1. Bi2Rh3Se2 (#12): r2SCAN DOS at the Fermi level 0.41 per eV per atom
2. GaTa3Si (#65): r2SCAN DOS at the Fermi level 0.29 per eV per atom